Computed values

crystal  symmetry  system  theory  remark  result  observed
AuZn(110) deposited on BaSrTi2O6(100) [perovskite (110)]  -  -  r2SCAN+rVV10  -  shortest interatomic distance across the interface 1.92 Å; interface dipole Δ 0.94 eV  -
cubic samarium oxide  -  -  r2SCAN  -  static k value 13.8  Sm2O3 (cubic, Ia-3): static permittivity = 10 (thin film)
bixbyite yttrium oxide  -  N_{i} diffusion, 3- charge state  r2SCAN  In r2SCAN a form with the displaced host atom further from the guest, or the host further rearranged, lies up to 0.3 eV below the lowest compact form; this method missed its lab check  migration energy Em for 3D transport 2.09 eV  -
Fe2Cu3  I4/mmm  -  r2SCAN  -  net magnetization 1.16 μB/atom  -
bismuth telluroiodide (BiTeI)  P3m1, No. 156  -  rev-vdW-DF2  -  net magnetization 0.00 μB/atom  -
La3Cd2Sb3O14  R-3m  -  r2SCAN shifted to the HSE06 gap  -  photon energy at which the direct absorption coefficient reaches 1 μm⁻¹ 4.56 eV; theoretical onset–gap separation (E_onset − E_gap) 0.86 eV; photon energy at which the direct absorption coefficient reaches 10 μm⁻¹ 5.11 eV; direct absorption coefficient at 589 nm 0.00 per μm; ideal solar cell efficiency for a 0.5 μm thick absorber with direct absorption only 0.0 %  -
Lu2Ba3O6  Cmce, No. 64  -  r2SCAN  -  crystallographic density Dx 7.20 g/cc; energy relative to competing phases 16 meV per atom; atomization energy per atom 6.16 eV per atom  -
Pt2Si  I4/mmm  interstitial Fe  r2SCAN  -  interstitial iron binding energy -1.60 eV; partial atomic volume of a single added Fe atom 7.9 Å^3; M_tot(host cell + one Fe atom) − M_tot(host cell) 2.78 Bohr magnetons  -